{"compound": "Sr15Pd5O24", "space_group": "C2, no. 5", "method": "r2SCAN", "total magnetic moment per atom [μB per atom]": 0.00}
{"compound": "CeAuSb", "space_group": "P63/mmc, no. 194", "method": "r2SCAN+rVV10", "total magnetic moment per atom [μB per atom]": 0.00}
{"compound": "Hg(OH)F", "space_group": "P212121, no. 19", "method": "r2SCAN", "total magnetic moment per atom [μB per atom]": 0.00}
{"compound": "InZrTaN4", "space_group": "Pnma, no. 62", "method": "r2SCAN", "total magnetic moment per atom [μB per atom]": 0.00}
{"compound": "RbMgVI6", "space_group": "C2, no. 5", "method": "r2SCAN+U+rVV10", "total magnetic moment per atom [μB per atom]": 0.22}
{"compound": "MnRuAl2", "space_group": "P4/mmm, no. 123", "method": "r2SCAN", "total magnetic moment per atom [μB per atom]": 0.00}
{"compound": "Hf4ZrC4", "space_group": "I4/m", "method": "r2SCAN", "total magnetic moment per atom [μB per atom]": 0.00}
{"compound": "CeSF", "space_group": "P63/mmc, no. 194", "method": "TM", "total magnetic moment per atom [μB per atom]": 0.33}